Calculated properties

Task: estimate the r2SCAN+rVV10 result for LiTl2USe4 (P2/m).
Answer: volume of the unit cell (8 atoms) 216.2 Å³ and volume per atom 27.03 Å³

Task: estimate the DFT (PBEsol) result for CsAgPbF6 (P312).
Answer: volume of the unit cell 200.4 Å³ and number of formula units Z 1

Task: estimate the DFT-LDA result for 2H-SiC (P63mc).
Answer: volume of the unit cell 40.76 Å³ and number of atoms in the cell 4

Q: What does vdW-DF-cx give for CdLi2SiTe4 (I-42m)?
A: The volume of the unit cell is 492.2 Å³ and the number of atoms in the cell is 16.

Q: What does WC give for 4H-Ag (P63/mmc)?
A: The volume of the unit cell (4 atoms) is 67.43 Å³ and the volume per atom is 16.86 Å³.

Task: estimate the OFR2 result for 1:2 ordered perovskite barium calcium tantalate.
Answer: volume of the unit cell 217.9 Å³ and number of formula units Z 1

Q: What does DFT (r2SCAN) give for Nb3Pd (Pm-3n)?
A: The volume of the unit cell is 138.7 Å³ and the number of atoms in the cell is 8.

Task: estimate the DFT (r2SCAN) result for SnSi7 (R3).
Answer: volume of the unit cell (hexagonal axes) 473.1 Å³ and number of atoms in the cell 24